First-principles data

## In3Zr3TiS8 (space group R-3m)
r²SCAN results
energy above hull: 64 meV/atom
cohesive energy: 4.84 eV/atom
states at Fermi level: 0.47 per eV per atom
unenhanced Sommerfeld coefficient: 16.5 mJ/(mol K²)
density: 4.39 g/cm³